Simulation summary

Formula, Space group, System, Theory, Remark, Lattice thermal conductivity along the c axis at 300 K [W/(m K)], expt.
A-type yttrium oxide, -, -, GGA-PBEsol, doubtful, 6.154, Y2O3 (Ia-3): thermal conductivity 14 W/(m K) (293 K)
2H-YCuO2, P63/mmc, -, GGA-PBEsol, doubtful, 19.32, -
delafossite copper gallium oxide, "R-3m, #166", +1% biaxial strain in the (0001) plane, GGA-PBEsol, doubtful, 37.36, -
Al2BP3, "I-4m2, #119", -, GGA-PBEsol, doubtful, 34.74, -
cristobalite-type boron phosphate, -, -, GGA-PBEsol, doubtful, 42.80, -